Calculated properties

rhombohedral NaLi3FeH6 (space group R-3m, no. 166) by r2SCAN meta-GGA → net spin moment 0.0 μ_B/atom
orthorhombic YbCoC2 (space group Amm2, no. 38) by r2SCAN meta-GGA → net spin moment 0.2 μ_B/atom
orthorhombic LaCoC2 (space group Amm2, no. 38) by DFT (PBE) → net spin moment 0.0 μ_B/atom
rhombohedral AgScSe2 (space group R3m, no. 160) by r²SCAN+D4 → net spin moment 0.0 μ_B/atom
ZnIn2P2O7 (space group P-421m) by r2SCAN meta-GGA → net spin moment 0.0 μ_B/atom
orthorhombic CeRe2CuSi2 (space group Cmcm, no. 63) by DFT (PBE) → net spin moment 0.0 μ_B/atom
orthorhombic CaAuF7 (space group Imma, no. 74) by r2SCAN meta-GGA → net spin moment 0.0 μ_B/atom
hexagonal TiIn(11-20) surface (space group P-6m2, no. 187), film thickness 9.3 Å by r2SCAN meta-GGA → net spin moment 0.6 μ_B/atom